Simulation summary

LaBaAs (Fmmm) / r2SCAN+SOC / unit-cell volume: 806.3 Å³ / number of formula units Z: 8 / volume per atom: 33.60 Å³
Ra2LaBiO6 (C2/m) / DFT-r2SCAN / volume of the conventional unit cell: 352.1 Å³ / number of formula units Z: 2
CdSb-type zinc monoantimonide / r2SCAN+rVV10 / conventional cell volume: 402.9 Å³ / number of atoms in the cell: 16
RbK3Ge2I8 (Amm2) / PET-MAD-S 1.6+D3(BJ) (machine-learned potential) / volume of the conventional unit cell: 1191 Å³ / number of formula units Z: 2
ZnHf(BO3)2 (R3) / DFT-PBE / unit cell volume (hexagonal axes, Z = 6): 614.4 Å³ / volume per atom: 10.24 Å³
GaBN2 (P-4m2) / DFT-r2SCAN / unit-cell volume: 33.70 Å³ / number of formula units Z: 1
MgLuZn (P-62m) / DFT-PBEsol / unit cell volume (9 atoms): 187.0 Å³ / volume per atom: 20.78 Å³
LaCaBa2Te4 (P2/m) / DFT-r2SCAN / unit-cell volume (Z = 1): 304.7 Å³
GeHBr3 (P6_3) / r2SCAN+D3(BJ) / unit-cell volume: 301.8 Å³ / number of formula units Z: 2
Cs2SiSe3 (C2/m) / DFT-PBEsol / unit cell volume: 867.6 Å³ / number of atoms in the cell: 24
GaPtMo6 (Pm-3) / DFT-r2SCAN / volume of the conventional unit cell: 122.7 Å³ / number of formula units Z: 1
Al4Cd3PtSr2 (P-4m2) / PET-MAD-S 1.6 (machine-learned potential) / volume of the unit cell: 228.7 Å³ / number of atoms in the cell: 10